Calculated properties

crystal; symmetry; case; method; remark; result
AlSb0.1875As0.8125/GaSb0.0625As0.9375 heterojunction grown on GaSb0.0625As0.9375(001); -; -; HSE06+SOC; -; "conduction band step from the first layer to the second layer -0.183 eV; valence band step from the second layer to the first layer -0.300 eV; calculated energy gap of the first layer 1.59 eV; calculated energy gap of the second layer 1.11 eV"
ruthenium(10-11)/1L arsenene junction; -; -; r2SCAN+rVV10; the sheet didn't stay whole; "unrelaxed work of separation W_sep 3.380 J/m²; height of the monolayer above the substrate surface 1.893 Å; contact work function 5.047 eV; change in E_vac after adding the 2D layer -0.578 eV"
Sc3Ag2Ga; P4/mmm; -; r²SCAN; -; "plasma energy 3.86 eV; r.m.s. Fermi speed 4.26 ×10⁵ m/s; ρλ 15.0 ×10⁻¹⁶ Ω m²; lowest plasma frequency ωp 3.23 eV; maximum Drude plasma frequency 4.14 eV; resistivity–mean free path product along the best axis 13.5 ×10⁻¹⁶ Ω m²"
In4As3P; Pmm2; -; r2SCAN+SOC; The undoped crystal's own electrons and holes change the coefficient by 10 μV/K or more up to 10¹⁸ per cm³ at 600 K and up to 10¹⁹ at 900 K, and the second set's often at heavier doping and lower temperature too. Those values, of which some even have their sign reversed, hang on the gap, and on giving electrons and holes the same relaxation time. r2SCAN usually makes a gap too narrow. HSE06 gives these bands a gap of 0.59 eV; "intrinsic Scc(600 K) -193 μV/K; intrinsic Scc(900 K) -130 μV/K"
La2CoAlO6; R-3; 600 K; r2SCAN+U; -; "phonon frequency below which 50% of the heat is carried for a grain size of 100 nm 186 cm⁻¹; phonon frequency below which 90% of the heat is carried for a grain size of 100 nm 411 cm⁻¹"
Ge3Si2; R-3m; +4.5% biaxial strain in the (0001) plane; GFN1-xTB (tight binding); -; lowest optical-branch frequency at the BZ center (negative for an imaginary mode) 45.93 cm⁻¹
LaNi2P2; P4/nmm; -; r²SCAN; -; "electric field gradient Vzz at La -0.10 ×10²¹ V/m²; (Vxx − Vyy)/Vzz at the La site 0.00; absolute value of the nuclear quadrupole coupling constant of lanthanum 0.474 MHz; La NQR frequency ν_NQR (highest line) 0.102 MHz"
Ba3MnFe2O8; P-3m1; -; r2SCAN+U; -; "convex hull distance ΔE_hull 81 meV per atom; density ρ 5.65 g cm⁻³"
Cu2GaAlSe2S2; C2; H interstitial defect (H(i)); HSE06; -; "(+1/-1) transition level above the valence band 1.12 eV; (+1/-1) transition level below the conduction band 1.05 eV"
Pd2SnSe3; P-3; neutral He interstitial, 36-atom cell; r²SCAN; -; density of electronic states g(E) within roughly 0.4 eV on either side of the Fermi level 0.476 states/eV per atom
V5CuB6; Pmmn; -; r²SCAN; -; "G 213 GPa; tensile modulus 505 GPa"
Y2ScN3; P-3m1; Zr on Y's site; r2SCAN with HSE06 band edges; "further charges may be stable; Its formation energy is below zero at every Fermi level, so either the crystal takes up this defect in bulk, or a competing phase that would limit it isn't listed"; "(+1/0) donor level above the valence band 0.99 eV; (+1/0) donor level below the conduction band 0.00 eV"
Hf2Pd3Au; P4mm; -; r²SCAN; -; "R at λ = 450 nm 42 %; R at λ = 550 nm 35 %; R at λ = 633 nm 33 %; R at λ = 650 nm 33 %"
Pb4Se3Te; R-3m; -; MS1; doubtful: it includes the strain energy of another functional's geometry; ΔEf -0.47 eV atom⁻¹
CaZn5(10-10) slab; P6/mmm; top layer a half-occupied layer of CaZn, then Zn; r²SCAN; -; mean in-plane tensile surface stress 0.8 N/m
La2O2Te; I4/mmm; O-on-Te antisite (O(Te)); HSE06; -; "(+2/0) transition level above the valence band 0.67 eV; (+2/0) transition level below the conduction band 2.11 eV; (0/-1) acceptor level above the valence band 2.57 eV; (0/-1) acceptor level below the conduction band 0.21 eV"